First-principles data

Crystal	Symmetry	Functional	Result
CuCrMnO4	Imma	r2SCAN	net moment 6.00 μB/formula unit
NiZrTiS4	Cm	r2SCAN+rVV10	magnetic moment 0.00 μB/formula unit
La2Cu2Sb3As	I4mm	r2SCAN+rVV10	net magnetic moment 0.00 μB per formula unit
W2ReRh3	P2/m	r2SCAN	net magnetic moment 0.00 μB/formula unit
Ca₂Zn₅Ge₃	Ibam	r2SCAN+rVV10	net magnetic moment 0.00 μB per formula unit
Rh3V2O10	P42/mnm	r2SCAN	total magnetic moment per formula unit 0.00 μB
Zr₂SiN₄	Fddd	r2SCAN	total magnetic moment 0.00 μB/formula unit
RbIn₂PuI₆	R3	r2SCAN+U	net magnetic moment per formula unit 5.0 μB
Y₃Pt₂Ga₉	Immm	r2SCAN	magnetic moment 0.00 μB/formula unit
TaW₇	P4/mmm	BEEF-vdW	magnetic moment 0.00 μB per formula unit
Sr2ZnS3	Pnma	r2SCAN	magnetic moment 0.00 μB per formula unit
BiPtSe	P213	r2SCAN	net moment per formula unit 0.00 μB
Zn2Be8Se7S3	P1	r2SCAN+rVV10	net moment 0.00 μB per formula unit
MnCoNi₅Al₃	R3m	r2SCAN	total magnetic moment per formula unit 6.32 μB
TlPbCu₂F₈	I4̄	r2SCAN	total magnetic moment per formula unit 1.00 μB
TaV₅Ga₆	P2/m	r2SCAN	net magnetic moment 0.00 μB per formula unit